Computed values

Ni3RhZn in P21/m by DFT-r2SCAN -> orbital-resolved DOS at EF for Ni 3d (eV⁻¹ per Ni atom) 0.94, orbital-resolved DOS at EF for Rh 4d (eV⁻¹ per Rh atom) 0.93, orbital-resolved DOS at EF for Zn 3d (eV⁻¹ per Zn atom) 0.018
monoclinic As₃Rh₄Si in Pm by DFT-r2SCAN -> orbital-resolved DOS at EF for Rh 4d (eV⁻¹ per Rh atom) 0.45, orbital-resolved DOS at EF for Si 3p (eV⁻¹ per Si atom) 0.12, orbital-resolved DOS at EF for As 4s (eV⁻¹ per As atom) 0.058, orbital-resolved DOS at EF for As 4p (eV⁻¹ per As atom) 0.22